Formula & Symmetry & Case & Theory & Result & measured \\
\hline
rutile rhodium dioxide (RhO2) & - & double counting: following, kelvin: 600 & PBEsol+DMFT at 600 K & magnetic ions' share of the states at the poorer edge of the gap by DMFT, taken as 0 if there is no gap or a wide band sets it 0.0 %; electronic heat capacity coefficient by DMFT 6.3 mJ/(mol K²) & - \\
cubic LuAuSn & No. 216 & element: Au & PBEsol, harmonic & ratio of the lowest phonon gap's upper edge to its lower (1 if there is no gap) by PBEsol 1.07; zero-point energy by PBEsol 20.9 meV per atom; vibrational entropy at 298 K by PBEsol 126.9 J/(mol K); mean frequency of Au's vibrations by PBEsol 100 cm⁻¹; mean force constant of Au by PBEsol 131 N/m; root-mean-square displacement of Au along one axis at 0 K by PBEsol 0.0319 Å & - \\
CdPt & P-6m2 & - & DFT-PBEsol & entropy at 298.15 K 86.36 J/(mol K) & - \\
orthorhombic zirconium monogermanide (ZrGe) & No. 63 & element: Ge & PBEsol, harmonic & ratio of the lowest phonon gap's upper edge to its lower (1 if there is no gap) by PBEsol 1; zero-point energy by PBEsol 32.7 meV per atom; vibrational entropy at 298 K by PBEsol 63.0 J/(mol K); mean frequency of Ge's vibrations by PBEsol 185 cm⁻¹; mean force constant of Ge by PBEsol 162 N/m; root-mean-square displacement of Ge along one axis at 0 K by PBEsol 0.0383 Å & - \\
orthorhombic ScZr2Sn & No. 63 & - & PBEsol, quasi-harmonic to first order, at constant pressure, with the electrons' part, if any & heat capacity at constant pressure at 300 K by PBEsol 99.6 J/(mol K) & - \\
cubic cesium zirconium iodide (Cs2ZrI6) & - & element: Cs & PBEsol, harmonic & ratio of the lowest phonon gap's upper edge to its lower (1 if there is no gap) by PBEsol 1.4; zero-point energy by PBEsol 12.7 meV per atom; vibrational entropy at 298 K by PBEsol 531.0 J/(mol K); harmonic heat capacity at 298 K by PBEsol 221.4 J/(mol K); mean frequency of Cs's vibrations by PBEsol 35 cm⁻¹; root-mean-square displacement of Cs along one axis at 298 K by PBEsol 0.237 Å & - \\
SiGeO4 & I41md & - & DFT-PBEsol & mean linear thermal expansion coefficient at 300 K 5.183 10⁻⁶/K; mean Grüneisen parameter at 300 K 1.276; heat capacity at constant pressure at 300 K 95.58 J/(mol K); entropy at 298.15 K 67.32 J/(mol K) & - \\
KInTe2 & I4/mcm & temperature: 300 & self-consistent phonons (a learned potential corrected by r2SCAN+rVV10, on DFT's structure as the potential relaxed it when warm) & vibrational entropy at 300 K by SCPH in a potential corrected to r2SCAN 185.2 J/(mol K); temperature from which it is stable by SCPH in a potential corrected to r2SCAN 0.0 K & - \\
monoclinic strontium triarsenide (SrAs3) & No. 12 & - & r2SCAN+rVV10, harmonic & ratio of the lowest phonon gap's upper edge to its lower (1 if there is no gap) by r2SCAN 1.19; zero-point energy by r2SCAN 26.6 meV per atom; vibrational entropy at 298 K by r2SCAN 151.2 J/(mol K) & - \\
rutile magnesium fluoride (MgF2) & No. 136 & - & DFT-PBEsol & lowest optical phonon at the zone centre (negative if imaginary) 83.37 cm⁻¹; mean linear thermal expansion coefficient at 300 K 9.708 10⁻⁶/K; thermal expansion coefficient across the c axis at 300 K 7.889 10⁻⁶/K; thermal expansion coefficient along the c axis at 300 K 13.35 10⁻⁶/K; mean Grüneisen parameter at 300 K 0.953; heat capacity at constant pressure at 300 K 61.26 J/(mol K) & linear thermal expansion coefficient = 11.5 10⁻⁶/K, linear thermal expansion coefficient = 8.9 10⁻⁶/K (in the basal plane), linear thermal expansion coefficient = 14 10⁻⁶/K (tetragonal, along c), Grüneisen parameter = 1.207 (rutile, 298 K, using Hill average bulk modulus, pulse ultrasonic), heat capacity = 61.59 J/(mol K) (sellaite, 298 K) \\
rhombohedral HgIn3Sb3Te & No. 160 & - & PBEsol, quasi-harmonic to first order, at constant pressure, with the electrons' part, if any & heat capacity at constant pressure at 300 K by PBEsol 195.2 J/(mol K) & - \\
rhombohedral ordered AlAs0.5P0.5 & No. 166 & - & DFT-PBEsol & entropy at 298.15 K 59.06 J/(mol K) & - \\
trigonal CaGaGeH & No. 156 & - & PET-OMAD-S (machine-learned potential) & lowest optical phonon at the zone centre (negative if imaginary) 143.4 cm⁻¹; mean linear thermal expansion coefficient at 300 K 24.11 10⁻⁶/K; thermal expansion coefficient across the c axis at 300 K 5.597 10⁻⁶/K; thermal expansion coefficient along the c axis at 300 K 61.15 10⁻⁶/K; mean Grüneisen parameter at 300 K 1.873; heat capacity at constant pressure at 300 K 81.28 J/(mol K) & - \\
scheelite-type calcium molybdate (CaMoO4) & No. 88 & - & DFT-PBEsol & lowest optical phonon at the zone centre (negative if imaginary) 103.0 cm⁻¹; mean linear thermal expansion coefficient at 300 K 12.49 10⁻⁶/K; mean Grüneisen parameter at 300 K 1.246; heat capacity at constant pressure at 300 K 115.14 J/(mol K); entropy at 298.15 K 123.12 J/(mol K) & linear thermal expansion coefficient = 15.9 10⁻⁶/K (scheelite, polycrystal, 298 to 1123 K, dilatometry), Grüneisen parameter = 0.884 (293 K, Hill average from single-crystal elastic constants), heat capacity = 114.3 J/(mol K) (single crystal, 298 K), standard entropy = 122.6 J/(mol K) (single crystal, 298 K) \\
CsCl-type CsI & Pm-3m & - & DFT-PBEsol & mean linear thermal expansion coefficient at 300 K 50.44 10⁻⁶/K; mean Grüneisen parameter at 300 K 2.154; heat capacity at constant pressure at 300 K 54.48 J/(mol K); entropy at 298.15 K 122.94 J/(mol K) & linear thermal expansion coefficient = 50 10⁻⁶/K (298 to 323 K), Grüneisen parameter = 1.94 (CsCl type, 286 K, from expansion, bulk modulus and heat capacity, ultrasonic pulse), heat capacity = 52.18 J/(mol K) (293 K), standard entropy = 125.52 J/(mol K) \\
hexagonal Nb4SnB2S & No. 187 & - & PET-OMAD, quasi-harmonic to first order, at constant pressure (on a structure that the potential relaxed and DFT didn't) & heat capacity at constant pressure at 300 K by a learned potential 166.4 J/(mol K) & - \\
ThU3B8 & P6/mmm & - & PBEsol, quasi-harmonic to first order, at constant pressure, with the electrons' part, if any & heat capacity at constant pressure at 300 K by PBEsol 215 J/(mol K) & - \\
rhombohedral Mg2Pd5CdPb2 & No. 160 & - & PBEsol, quasi-harmonic to first order, at constant pressure, with the electrons' part, if any & heat capacity at constant pressure at 300 K by PBEsol 254 J/(mol K) & - \\
hexagonal LiYbAs & No. 189 & - & a learned potential, harmonic, at constant volume, on a structure that the potential relaxed and DFT didn't & harmonic heat capacity at 298 K by a learned potential 69.0 J/(mol K) & - \\
tetragonal Li2HgCl4 & No. 121 & - & a learned potential, harmonic, on a structure that the potential relaxed and DFT didn't & ratio of the lowest phonon gap's upper edge to its lower (1 if there is no gap) by a learned potential 1.16; zero-point energy by a learned potential 35.9 meV per atom; vibrational entropy at 298 K by a learned potential 251.3 J/(mol K) & - \\
orthorhombic CsAc2CuSe3S & No. 63 & element: Cu & PBEsol, harmonic & ratio of the lowest phonon gap's upper edge to its lower (1 if there is no gap) by PBEsol 1.09; zero-point energy by PBEsol 20.9 meV per atom; vibrational entropy at 298 K by PBEsol 353.6 J/(mol K); mean frequency of Cu's vibrations by PBEsol 93 cm⁻¹; mean force constant of Cu by PBEsol 39 N/m; root-mean-square displacement of Cu along one axis at 0 K by PBEsol 0.0591 Å & - \\
orthorhombic CsLi2Cl3 & No. 44 & element: Cs & a learned potential, harmonic, on a structure that the potential relaxed and DFT didn't & ratio of the lowest phonon gap's upper edge to its lower (1 if there is no gap) by a learned potential 1.43; zero-point energy by a learned potential 34.6 meV per atom; vibrational entropy at 298 K by a learned potential 211.2 J/(mol K); mean frequency of Cs's vibrations by a learned potential 56 cm⁻¹; root-mean-square displacement of Cs along one axis at 298 K by a learned potential 0.163 Å & - \\
MgIrGe & Pnma & element: Ge & a learned potential, harmonic, on a structure that the potential relaxed and DFT didn't & ratio of the lowest phonon gap's upper edge to its lower (1 if there is no gap) by a learned potential 1; zero-point energy by a learned potential 33.5 meV per atom; vibrational entropy at 298 K by a learned potential 97.2 J/(mol K); mean frequency of Ge's vibrations by a learned potential 202 cm⁻¹; root-mean-square displacement of Ge along one axis at 298 K by a learned potential 0.080 Å & - \\
chalcopyrite cadmium silicon arsenide (CdSiAs2) & - & - & PBEsol, harmonic & vibrational entropy at 298 K by PBEsol 135.2 J/(mol K); lowest phonon among the waves that double the cell (negative if imaginary) by PBEsol 39 cm⁻¹; highest phonon at Γ without the LO shift by PBEsol 380 cm⁻¹; mean phonon frequency by PBEsol 192 cm⁻¹; zero-point energy by PBEsol 35.7 meV per atom; ratio of the lowest phonon gap's upper edge to its lower by PBEsol (1 if there is no gap) 1.61 & standard entropy = 150.8 J/(mol K) \\